Calculated properties

r²SCAN predicts that orthorhombic BaTeS3 in Pnma has a volume of the conventional unit cell of 581.8 Å³ and a number of formula units Z of 4.
revPBE+D3(BJ) predicts that trigonal In2SeS in P-3m1 has a volume of the conventional unit cell of 221.3 Å³, a number of formula units Z of 2 and a volume per atom of 27.66 Å³.
PET-OMAD-S (machine-learned potential) gives monoclinic In3GaPAs3 in Pm a volume of the conventional unit cell (8 atoms) of 208.8 Å³ and a volume per atom of 26.10 Å³.
HSE gives ZnHfN2 in P3m1 a unit cell volume of 48.40 Å³ and a number of atoms in the cell of 4.
r²SCAN gives rhombohedral potassium tantalate in R3m a cell volume V (hexagonal axes) of 190.6 Å³, a number of atoms in the cell of 15 and a volume per atom of 12.71 Å³.
rev-vdW-DF2 gives trigonal CdIBr in P3m1 a unit cell volume (3 atoms) of 97.47 Å³.
GGA-PBE gives rhombohedral ScGaAl2O6 in R3 a unit cell volume (hexagonal axes, Z = 3) of 294.7 Å³.
BEEF-vdW gives PdSn4 in Ccce a volume of the conventional unit cell of 514.5 Å³ and a number of formula units Z of 4.
r²SCAN predicts that hexagonal Ag6SnBi in P-6m2 has a cell volume (8 atoms) of 157.8 Å³.
GGA-PBEsol predicts that cubic perovskite BaNbO3 in Pm-3m has a cell volume of 67.87 Å³ and a number of atoms in the cell of 5.
GGA-PBEsol predicts that tetragonal Cd2STe in P-4m2 has a unit cell volume of 115.9 Å³ and a number of atoms in the cell of 4.
PET-OMat-S+D3(BJ) (machine-learned potential) gives Sc2BiSbSe6 in Cm a conventional cell volume of 503.9 Å³ and a number of atoms in the cell of 20.
GGA-PBEsol gives Hf2Ga2Al in Fdd2 a cell volume (Z = 8) of 688.4 Å³.
MACE-MPA-0 (machine-learned potential) predicts that tetragonal FePt3Pd12 in P4/mmm has a unit-cell volume (16 atoms) of 243.8 Å³.
GGA-PBE gives LiAg2Al in Fm-3m a unit cell volume (Z = 4) of 255.9 Å³.
r²SCAN gives tetragonal NbPd9Au2 in P4/mmm a unit cell volume (12 atoms) of 185.8 Å³ and a volume per atom of 15.48 Å³.
DFT-LDA gives tetragonal ZrIr2In in I4/mmm a cell volume V of 132.3 Å³ and a number of formula units Z of 2.
GGA-PBEsol predicts that monoclinic KIBr in C2/m has a volume of the unit cell of 540.8 Å³, a number of formula units Z of 4 and a volume per atom of 45.07 Å³.
r²SCAN+D3(BJ)-ATM predicts that cubic K2TiRuO6 in Fm-3m has a unit cell volume of 463.5 Å³ and a number of atoms in the cell of 40.
MACE-MPA-0 (machine-learned potential) gives orthorhombic Ni3AuCu2Bi2 in Amm2 a unit cell volume of 264.2 Å³ and a number of atoms in the cell of 16.
r²SCAN predicts that rhombohedral Ta2Au2C in R-3m has a unit cell volume (hexagonal axes) of 230.6 Å³, a number of formula units Z of 3 and a volume per atom of 15.38 Å³.
r²SCAN gives monoclinic lutetium tantalate in P2_1 a conventional cell volume (12 atoms) of 138.8 Å³.
GGA-PBE gives monoclinic Sc2InAl2N5 in C2/m a volume of the conventional unit cell of 213.0 Å³ and a number of formula units Z of 2.
GGA-PBE gives orthorhombic BiNbSe4 in Cmmm a volume of the conventional unit cell of 345.2 Å³ and a number of formula units Z of 2.
r²SCAN+rVV10 gives monoclinic K4MnAs2S8 in P2/c a unit-cell volume (60 atoms) of 1570 Å³.
r²SCAN gives hexagonal MgAl2P2 in P6_3/mmc a volume of the unit cell (Z = 2) of 194.1 Å³.
HSE06+D3 gives rhombohedral CBiO3 in R-3m a unit cell volume (hexagonal axes, 30 atoms) of 415.4 Å³.
r²SCAN gives La2ZnGeC6 in P-6m2 a unit cell volume of 147.8 Å³ and a number of atoms in the cell of 10.
r²SCAN gives hexagonal SrEuAs2 in P6_3/mmc a volume of the unit cell (Z = 2) of 239.4 Å³.
DFT-LDA predicts that tetragonal MgLi6Zn in P4/mmm (remark: doubtful: it relaxed to a cell whose proportions differ from the given one's by over 8%) has a unit cell volume (8 atoms) of 131.6 Å³ and a volume per atom of 16.45 Å³.
MACE-MPA-0 (machine-learned potential) predicts that zinc blende cadmium sulfide has a unit cell volume (Z = 4) of 210.4 Å³.
SevenNet-0+D3(BJ) (machine-learned potential) predicts that rhombohedral CdZn3SiO6 in R3m has a unit cell volume (hexagonal axes, Z = 3) of 379.6 Å³.